Calculated properties

r2SCAN gives Ti<sub>69</sub>Al<sub>25</sub>B<sub>6</sub> amorphous alloy (remark: a learned potential made the glass; some cells are partly ordered) a Kubo-Greenwood resistivity at room temperature of 214 μΩ cm.
r2SCAN predicts that Ni<sub>63</sub>Zr<sub>37</sub> amorphous alloy (remark: a learned potential made the glass) has a Kubo-Greenwood resistivity at room temperature of 169 μΩ cm.
r2SCAN predicts that Zr<sub>67</sub>B<sub>22</sub>Nb<sub>11</sub> amorphous alloy (remark: a learned potential made the glass) has a Kubo-Greenwood resistivity at room temperature of 169 μΩ cm.